## Ru2LaGe2 [I4/mmm]
r2SCAN+SOC results
unit cell volume (Z = 2): 188.2 Å³
volume per atom: 18.82 Å³

## RuCrTa2 [Fm-3m]
r²SCAN results
unit cell volume (Z = 4): 242.6 Å³

## CsSiCl3 [R3m]
r2SCAN+rVV10 results
unit cell volume (hexagonal axes, Z = 3): 466.8 Å³
volume per atom: 31.12 Å³

## Al5Hg2Zr [Pmma]
r²SCAN results
unit cell volume (Z = 2): 309.1 Å³